At the PBEsol+DMFT level, orthorhombic ScCoH3 (1 0 0) in No. 63 (d_slab = 5.2 Å) shows a long-time d-shell moment in the paramagnet (maximum over sites) of 0.813 μ_B and a largest instantaneous d-electron local moment of 1.483 μ_B.
According to PBEsol+DMFT, monoclinic NaCa2Fe2N3 in No. 9 has a long-time d-shell moment in the paramagnet (maximum over sites) of 2.336 μ_B and a largest instantaneous d-electron local moment of 2.660 μ_B.
According to PBEsol+DMFT, tetragonal V5Te2 in No. 139 (in the Ta5Te2 lattice) has a long-time d-shell moment in the paramagnet (maximum over sites) of 0.733 μ_B, a largest instantaneous d-electron local moment of 2.088 μ_B and a quasiparticle mass enhancement of 1.586.
According to PBEsol+DMFT, orthorhombic CaCu2O3 in No. 59 (-1.5% uniaxial strain parallel to [100]) has a long-time d-shell moment in the paramagnet (maximum over sites) of 0.816 μ_B and a largest instantaneous d-electron local moment of 0.928 μ_B.